Computed values

ZrMo2NbN4 [No. 65]; PBEsol; conventional cell volume (16 atoms) 167.1 Å³
NaLiZnSe2 [No. 156]; PBEsol; cell volume 102.7 Å³; number of atoms in the cell 5
Hf2Ag [No. 139]; LDA; unit cell volume (6 atoms) 115.6 Å³
Nb4Ru5Zn [No. 123]; r2SCAN; unit-cell volume 153.4 Å³; number of atoms in the cell 10
Ca2In2O5 [No. 15]; PBEsol; cell volume V 488.1 Å³; number of formula units Z 4
NaSn3OsF3 [R3m]; r2SCAN; unit-cell volume (hexagonal axes) 421.7 Å³; number of atoms in the cell 24
SrY3HfN5 [No. 160]; r2SCAN; unit-cell volume (hexagonal axes, Z = 3) 438.6 Å³; volume per atom 14.62 Å³
Nb5Fe3 [No. 123]; r2SCAN; unit-cell volume (8 atoms) 125.3 Å³
Ag2Sc2PuS6 [No. 12]; r2SCAN; unit-cell volume 486.6 Å³; number of atoms in the cell 22
YV6Sn6 [No. 191]; PBE; volume of the conventional unit cell (Z = 1) 243.2 Å³
Ba2ZrSnO6 [No. 123]; PBEsol; cell volume V (10 atoms) 143.1 Å³
beta-CdUO4; r²SCAN+rVV10; volume of the conventional unit cell 169.0 Å³; number of formula units Z 2
MnP [No. 194]; r2SCAN; volume of the conventional unit cell (Z = 4) 116.9 Å³; volume per atom 14.61 Å³
Li2YSbS4 [No. 119]; r2SCAN; unit cell volume 325.5 Å³; number of atoms in the cell 16
CaMn2Ge2 [No. 139]; r2SCAN; volume of the conventional unit cell 189.1 Å³; number of formula units Z 2
ZrSeHI [No. 8]; r²SCAN+D3(BJ); unit-cell volume (Z = 2) 166.1 Å³
BaYCo4P4 [No. 123]; r2SCAN; cell volume V (10 atoms) 155.5 Å³
Ba2AuPaS5 [No. 36]; r²SCAN+rVV10; unit-cell volume (36 atoms) 936.4 Å³
MnCuF4 [No. 65]; PBEsol; unit cell volume 141.9 Å³; number of atoms in the cell 12; volume per atom 11.82 Å³
Sr3OsN3 [No. 176]; r2SCAN; unit cell volume (Z = 2) 277.8 Å³
AgSn2Te3 [Immm]; PET-OMat-S (machine-learned potential); unit cell volume (Z = 2) 356.9 Å³
PbTe [Pm-3m]; r2SCAN; unit cell volume (2 atoms) 63.41 Å³
MnP-type NiSi [No. 62]; MACE-MPA-0 (machine-learned potential); unit cell volume 96.62 Å³; number of formula units Z 4
CoV2S6 [No. 12]; r²SCAN+D3(BJ); cell volume (Z = 2) 307.3 Å³
Pb2ZrTiO6 [R3m]; PBEsol; cell volume (hexagonal axes, 30 atoms) 399.6 Å³
Ga4GeAs3 [P-43m]; r2SCAN; volume of the unit cell 183.3 Å³; number of formula units Z 1
RuWO5 [No. 38]; CHGNet 0.3.0 (machine-learned potential); unit cell volume (14 atoms) 189.4 Å³
MgNb2O6 [No. 136]; PBEsol; conventional cell volume 204.1 Å³; number of formula units Z 2
Pt9Si [No. 83]; r2SCAN; conventional cell volume (10 atoms) 150.5 Å³; volume per atom 15.05 Å³
Ba3P14 [No. 14]; r²SCAN+rVV10; unit cell volume (34 atoms) 850.7 Å³
Ti4Nb4Mo4CoCu3 [No. 215]; PBEsol; unit cell volume (Z = 1) 240.3 Å³
CdMg2ZnTe4 [No. 111]; PBEsol; cell volume V 257.3 Å³; number of formula units Z 1; volume per atom 32.17 Å³